Calculated properties

| compound | functional | remark | result |
|---|---|---|---|
| amorphous TiO2-Nb2O5-Ta2O5 (molar ratio 77.3:18.4:4.3) | r²SCAN+rVV10 | a learned potential made the glass | harmonic heat capacity (500 K) 0.657 J/(g K); harmonic heat capacity (600 K) 0.682 J/(g K) |
| arsenic-antimony-tellurium-selenium glass (12 at.% As, 19 at.% Sb, 38 at.% Te and 31 at.% Se) | r²SCAN+rVV10 | a learned potential made the glass | harmonic heat capacity (500 K) 0.235 J/(g K); harmonic heat capacity (600 K) 0.235 J/(g K) |
| amorphous Sn80Ga20 oxide | r²SCAN+rVV10 | a learned potential made the glass | harmonic heat capacity (100 K) 0.159 J/(g K); harmonic heat capacity (150 K) 0.240 J/(g K); harmonic heat capacity (200 K) 0.304 J/(g K); harmonic heat capacity (250 K) 0.353 J/(g K); harmonic heat capacity (300 K) 0.389 J/(g K); harmonic heat capacity (400 K) 0.435 J/(g K) |
| amorphous Al45Y24Si19Hf12 oxynitride with 19% N | r²SCAN+rVV10 | a learned potential made the glass | harmonic heat capacity (100 K) 0.180 J/(g K); harmonic heat capacity (150 K) 0.287 J/(g K); harmonic heat capacity (200 K) 0.377 J/(g K); harmonic heat capacity (250 K) 0.449 J/(g K); harmonic heat capacity (300 K) 0.505 J/(g K); harmonic heat capacity (400 K) 0.583 J/(g K) |